First-principles data

H$_{8}$P$_{2}$ClF in F$\bar{4}$3m / DFT-HSE06 / volume of the conventional unit cell (Z = 4) 540.9 Å³
Ba8RhBi in R-3 / DFT-r2SCAN / unit cell volume (hexagonal axes, 30 atoms) 1669 Å³